DFT results

## TbOsGa3 (Pm-3m)
r2SCAN results
remark: 4f moments left out
net magnetic moment: 0.00 μB per formula unit

## CaZnHf2N4 (Pm)
r2SCAN results
net magnetic moment: 0.00 μB per formula unit

## RuTiO₄ (I4₁md)
r²SCANh results
net magnetic moment: 0.00 μB per formula unit

## BeTe (P6₃/mmc)
HSE06+D3 results
net magnetic moment: 0.00 μB per formula unit

## Co₂Si (Pbcm)
r2SCAN results
net magnetic moment: 0.00 μB per formula unit

## CrLiO₂ (I4₁/amd)
r2SCAN results
net magnetic moment: 0.00 μB per formula unit

## Be₄ZnTe₅ (I4̄)
HSE06 results
net magnetic moment: 0.00 μB per formula unit

## Ta₂ThKN₅ (P4/mmm)
r2SCAN results
net magnetic moment: 0.00 μB per formula unit

## EuH2 (Pnma)
r2SCAN results
net magnetic moment: 7.00 μB per formula unit

## VCsS₂ (C2/c)
v2-sregTM results
net magnetic moment: 0.00 μB per formula unit

## MnCo₂Fe₃ (P4/mmm)
PBEsol results
remark: another spin order may be lower
net magnetic moment: 12.40 μB per formula unit

## TiFeO₄ (Cmmm)
r²SCAN+rVV10 results
net magnetic moment: 0.00 μB per formula unit